Calculated properties

formula & symmetry & system & theory & lowest optical phonon at the zone centre (negative if imaginary) [cm⁻¹] \\
\hline
InAl$_3$P$_2$Sb$_2$ & P-4m2 & fixed InGa$_3$P$_2$Sb$_2$ cell & HSE06 hybrid DFT & 61.22 \\
Pd$_6$AuIn$_5$ & Immm & - & DFT (PBEsol) & 14.54 \\
LaY$_2$O$_4$I & P4/mmm & fixed LaSb$_2$O$_4$I cell & DFT (PBEsol) & 22.74 \\
KScS$_2$ & P-3m1 & - & BEEF-vdW & 91.68 \\